Calculated properties

Calculations on ZrRhSb (F-43m, cubic) with HSE06 yield a computed least direct gap of 2.48 eV and a computed band gap with spin-orbit coupling of 1.48 eV.
With r2SCAN, we obtain for Ta2Fe3Sn (P63/mmc) a mean interband ε2 from 800 to 2500 nm of 47.
With r2SCAN, we obtain for NaGaNb(PO4)3 (R3c, rhombohedral) a formation energy of -2.5 eV per atom.
With r2SCAN, we obtain for Y3Au4Si4 (Immm) a computed band gap with spin-orbit coupling of 0.00 eV.